compound	symmetry	system	functional	net moment [μB per atom]
Cr5Al2CN2	R-3m, #166	magnetic moments reversed on every other (11-20) plane	DFT (r2SCAN)	0.00